Simulation summary

When rhombohedral KOsF₆ (potassium hexafluoroosmate(V)) (R-3m) is calculated with vdW-DF-C09, the largest on-site spin moment is 2.014 Bohr magnetons.
We ran GGA-PBEsol on cubic Sr₂LuPO₆ (Fm-3m) (C2/m starting geometry) and found that its energy relative to the Fm-3m phase is 0.00 meV atom⁻¹.
When Bi₂O₃(010) (P2₁/c) on a CuAlO₂(01-12) (R-3m) substrate is calculated with r2SCAN+rVV10, the work of separation (WoS) is 0.55 J/m², the shortest nearest-neighbour distance across the interface is 1.89 angstrom and the interface dipole is -0.60 eV.
When tetragonal Nb₈In (I4/mmm) is calculated with r²SCAN, the plasma frequency is 4.5 eV, the root mean square electron velocity on the Fermi surface is 0.38 ×10⁶ m/s, the logarithmic moment ωln of the Eliashberg function is 14 meV, the root-mean-square phonon energy ħω_2 weighted by electron–phonon coupling is 17 meV, the electron-phonon coupling constant λ times mean square phonon energy is 270 meV² and the phonon energy at 50% of the integrated e-ph coupling strength λ is 15 meV.